Simulation summary

Crystal  Space group  Functional  Total magnetic moment [μB/formula unit]
RbMnCl4  R-3  r2SCAN meta-GGA  4.00